DFT results

We ran r²SCAN+U on AgNi₂TeO₆ in P1 (T/K = 300) and found that its frequency below which phonons contribute 50% of κ_L is 57 cm^-1 and its frequency below which phonons contribute 90% of κ_L is 123 cm^-1. When TiO2-II in Pbcn (at 300 K) is calculated with r2SCAN, the frequency below which phonons contribute 50% of κ_L is 105 cm^-1 and the frequency below which phonons contribute 90% of κ_L is 317 cm^-1. We ran r2SCAN on Ni₃Sn in P6₃/mmc (T/K = 300) and found that its frequency below which phonons contribute 50% of κ_L is 87 cm^-1 and its frequency below which phonons contribute 90% of κ_L is 196 cm^-1. We ran r²SCAN+rVV10 on MgInGaTe4 in I-4 (at 600 K) and found that its frequency below which phonons contribute 50% of κ_L is 28 cm^-1 and its frequency below which phonons contribute 90% of κ_L is 61 cm^-1. When LiBaAs in P6̄m2 (T/K = 300) is calculated with r²SCAN+rVV10, the frequency below which phonons contribute 50% of κ_L is 62 cm^-1 and the frequency below which phonons contribute 90% of κ_L is 109 cm^-1. We ran r2SCAN on RuAsP in P2/m (T/K = 600) and found that its frequency below which phonons contribute 50% of κ_L is 106 cm^-1 and its frequency below which phonons contribute 90% of κ_L is 234 cm^-1. We ran r2SCAN on Sr3PtO6 in R-3 (at 300 K) and found that its frequency below which phonons contribute 50% of κ_L is 43 cm^-1 and its frequency below which phonons contribute 90% of κ_L is 108 cm^-1. When KCeSe₄ in P4/nbm (T/K = 300) is calculated with r²SCAN+rVV10, the frequency below which phonons contribute 50% of κ_L is 46 cm^-1 and the frequency below which phonons contribute 90% of κ_L is 102 cm^-1. When BaSi7P10 in P1 (at 300 K) is calculated with r2SCAN, the frequency below which phonons contribute 50% of κ_L is 43 cm^-1 and the frequency below which phonons contribute 90% of κ_L is 194 cm^-1. We ran r2SCAN on Ga₂O₃ in P6₃/mmc (T/K = 300) and found that its frequency below which phonons contribute 50% of κ_L is 116 cm^-1 and its frequency below which phonons contribute 90% of κ_L is 283 cm^-1. When La2O2Te in P63/mmc (at 600 K) is calculated with r2SCAN, the frequency below which phonons contribute 50% of κ_L is 59 cm^-1 and the frequency below which phonons contribute 90% of κ_L is 110 cm^-1. When CeHo₃S₆ in P2₁/m (T/K = 300) is calculated with r2SCAN, the frequency below which phonons contribute 50% of κ_L is 43 cm^-1 and the frequency below which phonons contribute 90% of κ_L is 100 cm^-1.